Simulation summary

LiTi2Rh4In in P4/mmm was studied in r2SCAN, where its cell volume equals 115.4 Å³ and its number of formula units Z equals 1.

Al2NP in P3m1 was studied in r2SCAN+D3(BJ), where its cell volume equals 162.7 Å³, its number of atoms in the cell equals 12 and its volume per atom equals 13.56 Å³.

Within r2SCAN+U+rVV10, CsTl2WBr8 in P2/m is found to have a cell volume of 406.2 Å³ and a number of atoms in the cell of 12.

rutile FeO2 was studied in r2SCAN, where its cell volume (6 atoms) equals 59.10 Å³.

Within MACE-MPA-0 (machine-learned potential), YLuTa2O8 in I-4 is found to have a cell volume of 298.8 Å³ and a number of formula units Z of 2.

GeNi3Si2 in P4mm was studied in MACE-MPA-0 (machine-learned potential), where its cell volume (Z = 1) equals 77.17 Å³ and its volume per atom equals 12.86 Å³.

Within r2SCAN+U, KMgUBr6 in P-31c is found to have a cell volume (Z = 2) of 649.1 Å³.

Pb3HgTe4 in Cmmm was studied in r2SCAN, where its cell volume equals 531.5 Å³ and its number of formula units Z equals 2.

Within PBEsol, Fe2Ni2Tl2Te3S in C2 (remark: not the ground state) is found to have a cell volume of 426.7 Å³ and a number of formula units Z of 2.

Na2AgNbO4 in I-42m was studied in GAM, where its cell volume equals 269.5 Å³ and its number of atoms in the cell equals 16.

Within PBEsol, Pb3SnS2Se2 in Cmmm is found to have a cell volume (Z = 2) of 425.2 Å³.

Within HSE06, Ir5Pt3 in P4/mmm is found to have a cell volume (8 atoms) of 115.4 Å³.

stannite-type Cu2FeSnSe4 was studied in SevenNet-l3i5 (machine-learned potential), where its cell volume equals 376.0 Å³ and its number of formula units Z equals 2.

MgHf2Ni4Al in P-3m1 was studied in MACE-MPA-0 (machine-learned potential), where its cell volume equals 119.3 Å³ and its number of atoms in the cell equals 8.

Within PBE, HfVN2 in Pmmn is found to have a cell volume of 81.65 Å³, a number of atoms in the cell of 8 and a volume per atom of 10.21 Å³.

LaAu4Ga3 in P4/mmm was studied in r2SCAN, where its cell volume (8 atoms) equals 161.0 Å³.

Ga2Al2Bi3Sb in C2 was studied in PBEsol, where its cell volume equals 497.6 Å³ and its number of atoms in the cell equals 16.

Within PBEsol, Hf2Ga5 in P4/mbm is found to have a cell volume of 251.8 Å³, a number of atoms in the cell of 14 and a volume per atom of 17.98 Å³.

La4Cu8As5P in C2 was studied in PET-OMat-S (machine-learned potential), where its cell volume (36 atoms) equals 696.5 Å³.

MoIrAu in P21/m was studied in r2SCAN, where its cell volume equals 92.84 Å³ and its number of atoms in the cell equals 6.

BaSrAu4 in Immm was studied in PBEsol, where its cell volume equals 310.7 Å³, its number of formula units Z equals 2 and its volume per atom equals 25.90 Å³.

Within r2SCAN, LaCuON in P4/nmm is found to have a cell volume of 115.2 Å³ and a number of atoms in the cell of 8.

Within r2SCAN, Ce3O in P6322 is found to have a cell volume (8 atoms) of 200.3 Å³.

Within SevenNet-0 (machine-learned potential), CaY2InN in P4/mmm is found to have a cell volume of 114.9 Å³ and a number of formula units Z of 1.